{"compound": "intermetallic Ca2NiZn", "space_group": "R3m", "method": "r²SCAN+rVV10", "shortest Ni–Zn bond length [angstrom]": 2.37, "shortest Ca–Ni bond length [angstrom]": 3.03, "shortest Ca–Zn bond length [angstrom]": 3.03}
{"compound": "intermetallic Fe2Ni8Al", "space_group": "C2/m", "method": "DFT (r2SCAN)", "shortest Fe–Ni bond length [angstrom]": 2.43, "closest Ni–Ni contact distance [angstrom]": 2.44, "shortest Ni–Al bond length [angstrom]": 2.48}